Computed values

monoclinic Ni2Ba6S7O in C2 was studied in DFT-r2SCAN, where its largest on-site spin moment equals 1.057 Bohr magnetons. Sc3Zr2N4 in C2/m was studied in DFT-r2SCAN, where its calculated VBM–CBM gap equals 0.0 eV. Within DFT-HSE06, H_i in triclinic Ca2Se3O8 in P-1 is found to have a (+/−) thermodynamic transition level above the valence band edge of 3.18 eV and a (+/−) thermodynamic transition level below the conduction band edge of 1.74 eV. Interstitial N in amorphous La2Hf2O7 was studied in DFT-HSE06 (remark: this method failed its lab check; a learned potential made the glass), where its CTL standard deviation across sites, (0/-3), relative to E_VBM equals 0.24 eV.